| Formula | Symmetry | Theory | Result |
|---|---|---|---|
| Ca2N2F | C2/c | r2SCAN | unit cell volume (20 atoms) 295.2 Å³ |
| Sc3GaAl2N6 | Cm | PBEsol | unit cell volume (24 atoms) 292.8 Å³; volume per atom 12.20 Å³ |
| P | Cmce | PBE+D3(BJ) | unit cell volume 141.1 Å³; number of atoms in the cell 8 |
| In2BiTe | P4/mmm | HISS | unit cell volume 119.0 Å³; number of atoms in the cell 4; volume per atom 29.74 Å³ |
| ZrTeHI | R3m | LDA | unit cell volume (hexagonal axes, Z = 3) 261.5 Å³; volume per atom 21.79 Å³ |
| Rh2Al3 | P-3m1 | r2SCAN | unit cell volume 76.32 Å³; number of formula units Z 1; volume per atom 15.26 Å³ |
| CsNaLu2Te4 | Cmcm | r2SCAN+rVV10 | unit cell volume 1087 Å³; number of formula units Z 4 |
| ScO | Fm-3m | r2SCAN+rVV10 | unit cell volume 87.04 Å³; number of atoms in the cell 8 |
| La4GeAsN | Cmcm | r2SCAN+rVV10 | unit cell volume 756.6 Å³; number of formula units Z 4 |
| BaNiRhP2 | I-4m2 | HSE06 | unit cell volume 191.8 Å³; number of atoms in the cell 10; volume per atom 19.18 Å³ |
| SrAg3F12 | R-3c | r2SCAN | unit cell volume (hexagonal axes, 96 atoms) 1308 Å³ |
| Cs2TeSe2 | Cmc21 | MACE-MPA-0 (machine-learned potential) | unit cell volume 846.0 Å³; number of atoms in the cell 20 |